Calculations on Sr2MgCuZn2 (space group Ibam) with r2SCAN yield a Cu–Zn nearest-neighbor distance of 2.52 angstrom, a Mg–Zn nearest-neighbor distance of 2.78 angstrom and a Sr–Cu nearest-neighbor distance of 3.19 angstrom. With r2SCAN, we obtain for lutetium bismuth oxide (LuBi₃O₆) (space group R3̄) an electron density-of-states effective mass of 1.3 mₑ, a conduction band effective density of states N_c at 300 K of 3.9e+19 per cm³, a gap to the next-higher conduction band of 0.36 eV, an effective hole mass of 2.1 mₑ, a hole DOS mass m_dh of 4.0 mₑ and a 300 K effective density of valence-band states N_V of 2e+20 per cm³. Calculations on rhodium gallium arsenide (Rh₅Ga₂As) (space group Pbam) with r2SCAN yield an elastic stiffness constant C11 of 237 GPa, an elastic stiffness constant C12 of 146 GPa, an elastic stiffness constant C13 of 182 GPa, an elastic stiffness constant C22 of 290 GPa, an elastic stiffness constant C23 of 174 GPa and an elastic stiffness constant C33 of 340 GPa. With r2SCAN, we obtain for strontium rhodium zirconium oxide (Sr₄Rh₂ZrO₉) (space group P321) a r2SCAN band gap without spin-orbit coupling of 2.39 eV. With r²SCAN+rVV10, we obtain for C₅H₄O₃ (space group P2₁2₁2₁) a convex hull distance ΔE_hull of 247 meV/atom, an E_coh of 5.16 eV atom⁻¹ and a volumetric mass density of 1.60 g/cc. With r2SCAN, we obtain for Hf5Co2Au (space group I4/mcm) a maximum ρλ over the transport axes of 24.8 ×10⁻¹⁶ Ω m². With r2SCAN, we obtain for nickel iron nitride (NiFeN) (space group P4/mmm) a bulk modulus K of 199 GPa. With r2SCAN, we obtain for tantalum boride (Ta₅B₃) (space group Cmcm) a magnetization M of 0.00 μ_B/atom. Calculations on rubidium iridium bismuth oxide (RbIrBiO₆) (space group P312) with PBEsol yield a magnetization M of 0.11 μ_B/atom. Calculations on R32 Ni3S2(01-12) on P-3m1 MgCl2(0001) with r²SCAN+rVV10 with HSE06 band edges (remark: this method failed a lab check: a barrier's change between two metals on one substrate) yield an n-type barrier height of 2.29 eV and a p-type barrier height of 4.71 eV. Calculations on RhPd₆Zn₅ intermetallic (space group Cmmm) with r2SCAN yield an absorptive part of the interband relative permittivity at 3 eV of 11 and an absorptive part of the interband relative permittivity at 5 eV of 5.4. With HSE06, we obtain for VP₂O₇ (space group Fdd2) a calculated direct gap E_g^dir of 4.24 eV.